DFT (r2SCAN) predicts that Au2CuPdPt2Ti2 in P-4m2 (2/2 superlattice) has a density of 14.29 g/cm³, a mean distance to the nearest neighbour of 2.744 Å, a lattice constant a of 3.931 Å, a lattice constant c of 15.78 Å, a mean distance from Pd to its 12 nearest neighbours of 2.788 Å and a mean distance from Cu to its 12 nearest neighbours of 2.779 Å. DFT (r2SCAN) gives CaIrF6 in R-3 a density of 4.81 g/cm³, an energy above competing phases of -63 meV/atom and a cohesive energy of 4.45 eV/atom.